First-principles data

At the DFT-r2SCAN level, LaYSn$_{6}$ in P4/mmm, No. 123 shows a shear modulus G of 21.9 GPa, a modulus of elasticity of 58.7 GPa, a Poisson's ratio of 0.34, a ρ of 7.29 g/cm³, a B of 60.7 GPa and a universal elastic anisotropy (A$_{U}$) of 1.2.
According to DFT-r2SCAN, lanthanum hafnium oxynitride in I2$_{1}$2$_{1}$2$_{1}$, No. 24 has a highest polar LO phonon frequency of 859 cm⁻¹.